Sr3Mo4O12 [Im-3m]; r2SCAN; strain at the best simple match to SrTiO3(111) that keeps its symmetry 0.6 %